DFT results

Formula & Symmetry & Theory & Result \\
\hline
palladium rhodium telluride PdRh5Te8 & #216 & DFT (r2SCAN) & Pd-site Vzz 0.00 ×10²¹ V/m² \\
Ir-Cu-Al compound Ir4CuAl3 & #123 & DFT (r2SCAN) & atomic volume 13.3 Å³ per atom \\